Computed values

Within SevenNet-l3i5 (machine-learned potential), La2TiZnTa2O2 (space group P-4m2) (remark: doubtful: the cell is unstable against strain in DFT) is found to have an elastic constant C11 of 27.80 GPa, an elastic constant C12 of 41.19 GPa, an elastic constant C13 of 19.85 GPa, an elastic constant C33 of 90.07 GPa and an elastic constant C44 of 23.27 GPa.

Within GGA-PBEsol, V3In (space group Pm-3n) (remark: doubtful: the cell is unstable against strain in DFT) is found to have an elastic constant C11 of 195.5 GPa, an elastic constant C12 of 148.4 GPa and an elastic constant C44 of -16.72 GPa.

Within PET-OMat-S (machine-learned potential), IrNi3Si2 (space group P-6m2) is found to have an elastic constant C11 of 242.7 GPa, an elastic constant C12 of 319.3 GPa, an elastic constant C13 of 134.4 GPa, an elastic constant C33 of 279.9 GPa and an elastic constant C44 of 21.86 GPa.